DFT results

Co4AlGe3 (R3); DFT (r2SCAN); magnitude of the Ge quadrupole coupling constant 35.7 MHz; highest pure quadrupole resonance frequency of germanium 5.92 MHz
Cu6ScO8Cl (Fm-3m); DFT (r2SCAN); magnitude of the Sc quadrupole coupling constant 3.33 MHz; highest pure quadrupole resonance frequency of scandium 0.713 MHz; electric field gradient Vzz at Cl 0.42 ×10²¹ V/m²; asymmetry parameter η of the Cl EFG tensor 0.97; magnitude of the Cl quadrupole coupling constant 0.836 MHz; highest pure quadrupole resonance frequency of chlorine 0.479 MHz